When Rb₂Hf(PO₄)₂ (P-3, #147) is calculated with r²SCAN, the electric field gradient (EFG) Vzz at rubidium nuclei is -2.54 ×10²¹ V/m², the quadrupole asymmetry parameter for rubidium is 0.00, the magnitude of CQ(Rb) is 8.19 MHz, the highest NQR transition frequency for Rb is 4.09 MHz, the electric field gradient (EFG) Vzz at hafnium nuclei is 3.07 ×10²¹ V/m² and the quadrupole asymmetry parameter for hafnium is 0.00.
When LiSi (I41/a) is calculated with r²SCAN, the electric field gradient (EFG) Vzz at lithium nuclei is 0.05 ×10²¹ V/m², the electric field gradient (EFG) Vzz at silicon nuclei is -3.86 ×10²¹ V/m² and the quadrupole asymmetry parameter for silicon is 0.12.
We ran r²SCAN on Y₆Zn₂₃C (Fm-3m, #225) and found that its electric field gradient (EFG) Vzz at yttrium nuclei is -0.55 ×10²¹ V/m², its quadrupole asymmetry parameter for yttrium is 0.00 and its electric field gradient (EFG) Vzz at carbon nuclei is 0.00 ×10²¹ V/m².
When Mg₃PN (R-3c, #167) is calculated with r²SCAN, the electric field gradient (EFG) Vzz at nitrogen nuclei is -0.33 ×10²¹ V/m², the quadrupole asymmetry parameter for nitrogen is 0.00, the magnitude of CQ(N) is 0.161 MHz and the highest NQR transition frequency for N is 0.121 MHz.
We ran r²SCAN on Sc3MgAu2 (Pmc21) and found that its electric field gradient (EFG) Vzz at magnesium nuclei is 0.29 ×10²¹ V/m², its quadrupole asymmetry parameter for magnesium is 0.79, its magnitude of CQ(Mg) is 1.39 MHz and its highest NQR transition frequency for Mg is 0.382 MHz.
We ran r²SCAN on MnNi₂Ir (I-4m2, #119) and found that its electric field gradient (EFG) Vzz at manganese nuclei is -1.62 ×10²¹ V/m², its quadrupole asymmetry parameter for manganese is 0.00, its magnitude of CQ(Mn) is 12.9 MHz and its highest NQR transition frequency for Mn is 3.87 MHz.
When ZrRhPt₆ (P4/mmm, #123) is calculated with r²SCAN, the electric field gradient (EFG) Vzz at zirconium nuclei is -1.89 ×10²¹ V/m², the quadrupole asymmetry parameter for zirconium is 0.00, the magnitude of CQ(Zr) is 8.06 MHz, the highest NQR transition frequency for Zr is 2.42 MHz, the electric field gradient (EFG) Vzz at rhodium nuclei is 2.22 ×10²¹ V/m² and the quadrupole asymmetry parameter for rhodium is 0.00.
When Y2CuInSe4 (Cmcm) is calculated with r²SCAN+rVV10, the electric field gradient (EFG) Vzz at indium nuclei is 3.28 ×10²¹ V/m², the quadrupole asymmetry parameter for indium is 0.30, the magnitude of CQ(In) is 61.2 MHz and the highest NQR transition frequency for In is 10.1 MHz.
We ran r²SCAN on Y₂VMoSi₂C (Cm, #8) and found that its electric field gradient (EFG) Vzz at vanadium nuclei is -5.52 ×10²¹ V/m², its quadrupole asymmetry parameter for vanadium is 0.29, its magnitude of CQ(V) is 6.94 MHz, its highest NQR transition frequency for V is 1.47 MHz, its electric field gradient (EFG) Vzz at molybdenum nuclei is -10.1 ×10²¹ V/m² and its quadrupole asymmetry parameter for molybdenum is 0.45.
When Ba₂Au₆Sn₃ (P-62m, #189) is calculated with r²SCAN, the electric field gradient (EFG) Vzz at barium nuclei is -0.64 ×10²¹ V/m², the quadrupole asymmetry parameter for barium is 0.00, the magnitude of CQ(Ba) is 3.68 MHz, the highest NQR transition frequency for Ba is 1.84 MHz, the electric field gradient (EFG) Vzz at tin nuclei is -5.75 ×10²¹ V/m² and the quadrupole asymmetry parameter for tin is 0.70.
We ran r²SCAN on SrMg₃Al₂ (C2/m, #12) and found that its electric field gradient (EFG) Vzz at strontium nuclei is 1.33 ×10²¹ V/m², its quadrupole asymmetry parameter for strontium is 0.66, its magnitude of CQ(Sr) is 9.80 MHz and its highest NQR transition frequency for Sr is 1.57 MHz.
We ran r²SCAN on Sc5Rh2Pt (I4/mcm) and found that its electric field gradient (EFG) Vzz at rhodium nuclei is -8.56 ×10²¹ V/m² and its quadrupole asymmetry parameter for rhodium is 0.16.
When RbPb₂YCl₈ (P2/m, #10) is calculated with r²SCAN+rVV10, the electric field gradient (EFG) Vzz at yttrium nuclei is 2.18 ×10²¹ V/m² and the quadrupole asymmetry parameter for yttrium is 0.59.
We ran r²SCAN on YbHCl (P4/nmm) and found that its electric field gradient (EFG) Vzz at hydrogen nuclei is 0.028 ×10²¹ V/m², its quadrupole asymmetry parameter for hydrogen is 0.00, its magnitude of CQ(H) is 0.0019 MHz, its highest NQR transition frequency for H is 0.0014 MHz, its electric field gradient (EFG) Vzz at chlorine nuclei is -1.55 ×10²¹ V/m² and its quadrupole asymmetry parameter for chlorine is 0.00.
We ran r²SCAN+U on FeBO3 (P63/mmc) and found that its electric field gradient (EFG) Vzz at oxygen nuclei is -9.79 ×10²¹ V/m², its quadrupole asymmetry parameter for oxygen is 0.41, its magnitude of CQ(O) is 6.06 MHz and its highest NQR transition frequency for O is 1.76 MHz.
When KTl₂F₃ (Immm, #71) is calculated with r²SCAN, the electric field gradient (EFG) Vzz at potassium nuclei is 0.95 ×10²¹ V/m², the quadrupole asymmetry parameter for potassium is 0.87, the magnitude of CQ(K) is 1.38 MHz, the highest NQR transition frequency for K is 0.772 MHz, the electric field gradient (EFG) Vzz at thallium nuclei is -3.39 ×10²¹ V/m² and the quadrupole asymmetry parameter for thallium is 0.56.
When C₁₃H₁₇NO₃ (P-1, #2) is calculated with r²SCAN+rVV10, the electric field gradient (EFG) Vzz at nitrogen nuclei is -7.68 ×10²¹ V/m², the quadrupole asymmetry parameter for nitrogen is 0.30, the magnitude of CQ(N) is 3.80 MHz and the highest NQR transition frequency for N is 3.13 MHz.
When Fe₄Ni₅Zn (Pmmm, #47) is calculated with r²SCAN, the electric field gradient (EFG) Vzz at zinc nuclei is 2.04 ×10²¹ V/m², the quadrupole asymmetry parameter for zinc is 0.31, the magnitude of CQ(Zn) is 6.01 MHz and the highest NQR transition frequency for Zn is 1.77 MHz.
When Mg₂Ir₃Sn (R-3m, #166) is calculated with r²SCAN, the electric field gradient (EFG) Vzz at magnesium nuclei is -0.48 ×10²¹ V/m², the quadrupole asymmetry parameter for magnesium is 0.00, the magnitude of CQ(Mg) is 2.29 MHz, the highest NQR transition frequency for Mg is 0.688 MHz, the electric field gradient (EFG) Vzz at tin nuclei is -21.8 ×10²¹ V/m² and the quadrupole asymmetry parameter for tin is 0.00.
We ran r²SCAN+rVV10 on AgUI₆ (P-31m, #162) and found that its electric field gradient (EFG) Vzz at silver nuclei is 1.14 ×10²¹ V/m², its quadrupole asymmetry parameter for silver is 0.00, its electric field gradient (EFG) Vzz at iodine nuclei is -17.8 ×10²¹ V/m², its quadrupole asymmetry parameter for iodine is 0.77, its magnitude of CQ(I) is 296 MHz and its highest NQR transition frequency for I is 81.3 MHz.
When KTlGeSe₃ (C2/m, #12) is calculated with r²SCAN+rVV10, the electric field gradient (EFG) Vzz at potassium nuclei is 1.36 ×10²¹ V/m², the quadrupole asymmetry parameter for potassium is 0.39, the magnitude of CQ(K) is 1.98 MHz, the highest NQR transition frequency for K is 1.02 MHz, the electric field gradient (EFG) Vzz at thallium nuclei is -9.22 ×10²¹ V/m² and the quadrupole asymmetry parameter for thallium is 0.32.
We ran r²SCAN on PbYbF₇ (P2₁, #4) and found that its electric field gradient (EFG) Vzz at lead nuclei is -6.06 ×10²¹ V/m² and its quadrupole asymmetry parameter for lead is 0.77.
We ran r²SCAN on LaPdP (P-6m2, #187) and found that its electric field gradient (EFG) Vzz at lanthanum nuclei is -3.92 ×10²¹ V/m², its quadrupole asymmetry parameter for lanthanum is 0.00, its magnitude of CQ(La) is 19.5 MHz, its highest NQR transition frequency for La is 4.18 MHz, its electric field gradient (EFG) Vzz at phosphorus nuclei is -4.02 ×10²¹ V/m² and its quadrupole asymmetry parameter for phosphorus is 0.00.
We ran r²SCAN+rVV10 on Bi₂O₂(TeO₃) (Aem2, #39) and found that its electric field gradient (EFG) Vzz at tellurium nuclei is -45.0 ×10²¹ V/m² and its quadrupole asymmetry parameter for tellurium is 0.03.
We ran r²SCAN on Ca₂TiIr₄Ge₃ (P-4m2, #115) and found that its electric field gradient (EFG) Vzz at calcium nuclei is 0.51 ×10²¹ V/m², its quadrupole asymmetry parameter for calcium is 0.52, its magnitude of CQ(Ca) is 0.500 MHz, its highest NQR transition frequency for Ca is 0.104 MHz and its electric field gradient (EFG) Vzz at titanium nuclei is -0.04 ×10²¹ V/m².
We ran r²SCAN on Sc₄Ta₂Ga₃N₃ (C2/c, #15) and found that its electric field gradient (EFG) Vzz at tantalum nuclei is 7.69 ×10²¹ V/m², its quadrupole asymmetry parameter for tantalum is 0.34, its magnitude of CQ(Ta) is 590 MHz and its highest NQR transition frequency for Ta is 125 MHz.
When ScCu₂Si (Cmcm, #63) is calculated with r²SCAN, the electric field gradient (EFG) Vzz at scandium nuclei is 1.64 ×10²¹ V/m², the quadrupole asymmetry parameter for scandium is 0.44, the magnitude of CQ(Sc) is 8.72 MHz, the highest NQR transition frequency for Sc is 1.83 MHz, the electric field gradient (EFG) Vzz at copper nuclei is 2.13 ×10²¹ V/m² and the quadrupole asymmetry parameter for copper is 0.99.
When CoRhPt₂ (P4mm, #99) is calculated with r²SCAN, the electric field gradient (EFG) Vzz at cobalt nuclei is 3.05 ×10²¹ V/m², the quadrupole asymmetry parameter for cobalt is 0.00, the magnitude of CQ(Co) is 30.9 MHz, the highest NQR transition frequency for Co is 6.63 MHz and the quadrupole asymmetry parameter for rhodium is 0.00.
We ran r²SCAN on YHf (P-6m2) and found that its electric field gradient (EFG) Vzz at yttrium nuclei is -1.08 ×10²¹ V/m², its quadrupole asymmetry parameter for yttrium is 0.00, its electric field gradient (EFG) Vzz at hafnium nuclei is 21.8 ×10²¹ V/m², its quadrupole asymmetry parameter for hafnium is 0.00, its magnitude of CQ(Hf) is 1774 MHz and its highest NQR transition frequency for Hf is 380 MHz.
When Rb₃KAu₂Bi₂ (Pm, #6) is calculated with r²SCAN+rVV10, the electric field gradient (EFG) Vzz at potassium nuclei is -0.107 ×10²¹ V/m², the quadrupole asymmetry parameter for potassium is 0.18, the magnitude of CQ(K) is 0.156 MHz and the highest NQR transition frequency for K is 0.078 MHz.
We ran r²SCAN+U on AgFeGe₂O₆ (C2/c, #15) and found that its electric field gradient (EFG) Vzz at silver nuclei is 7.21 ×10²¹ V/m², its quadrupole asymmetry parameter for silver is 0.81, its electric field gradient (EFG) Vzz at iron nuclei is -2.15 ×10²¹ V/m², its quadrupole asymmetry parameter for iron is 0.50, its electric field gradient (EFG) Vzz at germanium nuclei is -6.68 ×10²¹ V/m² and its quadrupole asymmetry parameter for germanium is 0.44.
When Ba₂MgMo₄(P₂O₇)₄ (P1, #1) is calculated with r²SCAN+U, the electric field gradient (EFG) Vzz at magnesium nuclei is 1.30 ×10²¹ V/m², the quadrupole asymmetry parameter for magnesium is 0.64, the magnitude of CQ(Mg) is 6.23 MHz and the highest NQR transition frequency for Mg is 1.75 MHz.